First-principles data

At the r2SCAN shifted to the HSE06 gap level, Sr2BiSbO6 [C2/m] shows a refractive index in the long-wavelength limit of 2.10, an electronic part of the relative permittivity (ε_el) of 4.40, a refractive index at a wavelength of 589 nm of 2.17, a long-wavelength birefringence of 0.051, a birefringence value (Δn) at λ = 589 nm of 0.057 and an Abbe number V_d of 20.